DFT results

PET-MAD-S 1.6+D3(BJ) (machine-learned potential) gives AlBNP (space group P-6m2) a unit-cell volume of 59.08 Å³, a number of formula units Z of 1 and a volume per atom of 14.77 Å³.
HSE gives Au5Al (space group Pmmn) a unit-cell volume of 204.7 Å³ and a number of atoms in the cell of 12.
HSE12 gives ZrCu2Zn (space group Fm-3m) a unit-cell volume of 238.6 Å³ and a number of formula units Z of 4.
r²SCAN predicts that BaSrCu2S3 (space group P2_1/m) has a unit-cell volume (Z = 8) of 1244 Å³.
r²SCAN gives BaGaSn (space group P6_3mc) a unit-cell volume of 191.3 Å³ and a number of formula units Z of 2.
r²SCAN+D4 predicts that Ga2O3 (space group Pbcn) has a unit-cell volume of 186.1 Å³ and a number of atoms in the cell of 20.
PET-MAD-S 1.6 (machine-learned potential) predicts that Li2AgSn (space group Fm-3m) has a unit-cell volume (16 atoms) of 272.8 Å³ and a volume per atom of 17.05 Å³.
LAK gives SrCa2N2 (space group P-3m1) a unit-cell volume of 94.68 Å³, a number of atoms in the cell of 5 and a volume per atom of 18.94 Å³.
SevenNet-0 (machine-learned potential) predicts that InAl5As6 (space group Cm) has a unit-cell volume of 588.0 Å³ and a number of atoms in the cell of 24.
r²SCAN+U predicts that ScNpO4 (space group Cmmm) has a unit-cell volume of 159.7 Å³ and a number of atoms in the cell of 12.
PBE+D3(BJ) gives gold monoselenide (space group Fm-3m) a unit-cell volume (8 atoms) of 160.6 Å³.
MACE-MPA-0 (machine-learned potential) predicts that ScTiPtGa (space group P4mm) has a unit-cell volume of 68.22 Å³, a number of formula units Z of 1 and a volume per atom of 17.06 Å³.
HSE gives cadmium tin diphosphide chalcopyrite a unit-cell volume of 407.6 Å³, a number of atoms in the cell of 16 and a volume per atom of 25.47 Å³.
MS2 gives dithallium oxide (space group R-3m) a unit-cell volume (hexagonal axes, 18 atoms) of 402.5 Å³.
HSE12 predicts that ScMo2B6 (space group P6/mmm) has a unit-cell volume of 158.6 Å³ and a number of formula units Z of 2.
HSEsol predicts that Mg11Cd6Zn12GeSe30 (space group P1) has a unit-cell volume of 1496 Å³ and a number of formula units Z of 1.
PET-OMat-S (machine-learned potential) gives MgSc (space group R-3m) a unit-cell volume (hexagonal axes, 6 atoms) of 143.9 Å³.
GGA-PBE gives Tb2NiB10 (space group Pbam) a unit-cell volume (26 atoms) of 255.6 Å³ and a volume per atom of 9.830 Å³.
vdW-DF-cx predicts that TiNiCl6 (space group P-31m) has a unit-cell volume of 174.7 Å³ and a number of atoms in the cell of 8.
r²SCAN predicts that Fe4HfN5 (space group P3m1) has a unit-cell volume of 112.9 Å³ and a number of formula units Z of 1.
r²SCAN predicts that Ga2AlPSe3 (space group Cm) has a unit-cell volume of 329.7 Å³ and a number of atoms in the cell of 14.
PET-OMat-S (machine-learned potential) predicts that YHfN2 (space group R-3m) has a unit-cell volume (hexagonal axes, Z = 3) of 155.3 Å³.
r²SCAN gives In4Al3P4Sb3 (space group R3m) a unit-cell volume (hexagonal axes, Z = 3) of 1142 Å³ and a volume per atom of 27.20 Å³.
GGA-PBEsol gives gallium(III) antimonide (space group Cmcm) a unit-cell volume of 182.2 Å³ and a number of formula units Z of 4.